First-principles data

crystal  space group  functional  result
lithium neptunium sulfide (Li3NpS4)  P2/c, #13  r2SCAN meta-GGA  elastic constant (C44) 22.5 GPa; elastic constant (C55) 21.7 GPa; elastic constant (C66) 21.7 GPa; elastic constant (C15) 4.7 GPa; elastic constant (C25) -5.1 GPa; elastic constant (C35) -3.1 GPa
intermetallic Mn3NiPt4  Cmmm, #65  r2SCAN meta-GGA  elastic constant (C44) 127 GPa; elastic constant (C55) 119 GPa; elastic constant (C66) 112 GPa
AgIn4  I4/m  r2SCAN meta-GGA  elastic constant (C16) 1.3 GPa
Rh3VS4  P-43m  r2SCAN meta-GGA  elastic constant (C11) 109 GPa; elastic constant (C12) 29.2 GPa; elastic constant (C44) 0.4 GPa
AsGa3Se2Te  Cm, #8  r2SCAN+rVV10  elastic constant (C46) 5.4 GPa
intermetallic Sc3Ir2Ga4  C2/m, #12  r2SCAN meta-GGA  elastic constant (C44) 48.2 GPa; elastic constant (C55) 79.5 GPa; elastic constant (C66) 59.5 GPa; elastic constant (C15) -22.2 GPa; elastic constant (C25) -34.7 GPa; elastic constant (C35) -5.7 GPa
intermetallic WMo  C2/m, #12  r2SCAN meta-GGA  elastic constant (C11) 508 GPa; elastic constant (C12) 183 GPa; elastic constant (C13) 199 GPa; elastic constant (C22) 525 GPa; elastic constant (C23) 180 GPa; elastic constant (C33) 511 GPa
Ca5N2S2  C2/m, #12  r2SCAN meta-GGA  elastic constant (C11) 112 GPa; elastic constant (C12) 49.2 GPa; elastic constant (C13) 33.7 GPa; elastic constant (C22) 116 GPa; elastic constant (C23) 61.3 GPa; elastic constant (C33) 88.3 GPa